Computed values

Sn₃S₂Cl₂ [C2/m, #12] was studied in r2SCAN+rVV10, where its ionisation energy I of the free-standing layer equals 5.64 eV, its monolayer electron affinity equals 3.51 eV, its vertical distance between the top and bottom atoms of a layer equals 3.96 Å, its stacking period per layer in the parent crystal equals 5.35 Å and its closest interlayer contact distance equals 3.32 Å.